According to PBEsol+DMFT, FeMgPdPt (Pmmm, orthorhombic) has a largest persistent d-electron local moment in the paramagnet of 2.843 Bohr magnetons and a largest unscreened (instantaneous) d-shell local moment of 2.955 Bohr magnetons.